Computed values

FeAl (Imma, No. 74)
functional: r2SCAN meta-GGA
single-crystal elastic constant C44: 42.2 GPa
single-crystal elastic constant C55: 157 GPa
single-crystal elastic constant C66: 120 GPa

K3Nd(C2O4)3·3H2O (P-1, No. 2)
functional: r2SCAN+rVV10
single-crystal elastic constant C11: 47.1 GPa
single-crystal elastic constant C12: 25.9 GPa
single-crystal elastic constant C13: 25.0 GPa
single-crystal elastic constant C22: 40.4 GPa
single-crystal elastic constant C23: 28.2 GPa
single-crystal elastic constant C33: 43.4 GPa

La6Cu2Sn7 (C2/m, No. 12)
functional: r2SCAN meta-GGA
single-crystal elastic constant C44: 53.7 GPa
single-crystal elastic constant C55: 40.3 GPa
single-crystal elastic constant C66: 35.7 GPa
single-crystal elastic constant C15: 12.2 GPa
single-crystal elastic constant C25: -7.1 GPa
single-crystal elastic constant C35: -0.3 GPa

ZnC2H6 (P21/c, No. 14)
functional: r2SCAN+rVV10
single-crystal elastic constant C46: -4.1 GPa

SrCaMgAsP (Cmc21, No. 36)
functional: r2SCAN+rVV10
single-crystal elastic constant C11: 116 GPa
single-crystal elastic constant C12: 37.2 GPa
single-crystal elastic constant C13: 25.7 GPa
single-crystal elastic constant C22: 94.3 GPa
single-crystal elastic constant C23: 29.4 GPa
single-crystal elastic constant C33: 62.8 GPa

Sr2CuAg2 (C2/m, No. 12)
functional: r2SCAN meta-GGA
single-crystal elastic constant C11: 53.0 GPa
single-crystal elastic constant C12: 28.3 GPa
single-crystal elastic constant C13: 20.9 GPa
single-crystal elastic constant C22: 61.0 GPa
single-crystal elastic constant C23: 29.8 GPa
single-crystal elastic constant C33: 54.0 GPa

BaSr3Co4O12 (P1, No. 1)
functional: r2SCAN+U
single-crystal elastic constant C11: 244 GPa
single-crystal elastic constant C12: 21.5 GPa
single-crystal elastic constant C13: 40.7 GPa
single-crystal elastic constant C22: 157 GPa
single-crystal elastic constant C23: 58.5 GPa
single-crystal elastic constant C33: 157 GPa

TaNb14Fe (P4/mmm)
functional: r2SCAN meta-GGA
single-crystal elastic constant C11: 252 GPa
single-crystal elastic constant C12: 133 GPa
single-crystal elastic constant C13: 133 GPa
single-crystal elastic constant C33: 252 GPa
single-crystal elastic constant C44: 19.5 GPa
single-crystal elastic constant C66: 18.3 GPa

ZrGeAs (P4/nmm)
functional: r2SCAN meta-GGA
single-crystal elastic constant C11: 226 GPa
single-crystal elastic constant C12: 67.2 GPa
single-crystal elastic constant C13: 61.5 GPa
single-crystal elastic constant C33: 224 GPa
single-crystal elastic constant C44: 44.7 GPa
single-crystal elastic constant C66: 118 GPa

MgNi3P2 (C2/m, No. 12)
functional: r2SCAN meta-GGA
single-crystal elastic constant C46: 2.5 GPa

Fe2Rh4InGa (P4/mmm, No. 123)
functional: r2SCAN meta-GGA
single-crystal elastic constant C11: 319 GPa
single-crystal elastic constant C12: 115 GPa
single-crystal elastic constant C13: 173 GPa
single-crystal elastic constant C33: 262 GPa
single-crystal elastic constant C44: 112 GPa
single-crystal elastic constant C66: 87.6 GPa

Bi2Te3 (R3m, No. 160)
functional: r2SCAN+rVV10
single-crystal elastic constant C11: 58.4 GPa
single-crystal elastic constant C12: 21.7 GPa
single-crystal elastic constant C13: 17.3 GPa
single-crystal elastic constant C33: 36.7 GPa
single-crystal elastic constant C44: 14.9 GPa
single-crystal elastic constant C14: 3.4 GPa

Ba2In4GaSn3 (P-4m2, No. 115)
functional: r2SCAN meta-GGA
remark: elastically unstable
single-crystal elastic constant C11: 46.4 GPa
single-crystal elastic constant C12: 54.3 GPa
single-crystal elastic constant C13: 24.8 GPa
single-crystal elastic constant C33: 68.7 GPa
single-crystal elastic constant C44: 20.4 GPa
single-crystal elastic constant C66: 12.2 GPa

RhV2S4 (C2/m)
functional: r2SCAN meta-GGA
single-crystal elastic constant C44: 66.4 GPa
single-crystal elastic constant C55: 62.8 GPa
single-crystal elastic constant C66: 57.4 GPa
single-crystal elastic constant C15: -11.2 GPa
single-crystal elastic constant C25: 8.7 GPa
single-crystal elastic constant C35: 20.3 GPa

Sr6InCr(BO3)6 (R-3)
functional: r2SCAN+U
single-crystal elastic constant C15: 9.9 GPa

Ba2Pd3 (Cmce, No. 64)
functional: r2SCAN meta-GGA
single-crystal elastic constant C44: 17.8 GPa
single-crystal elastic constant C55: 32.7 GPa
single-crystal elastic constant C66: 11.7 GPa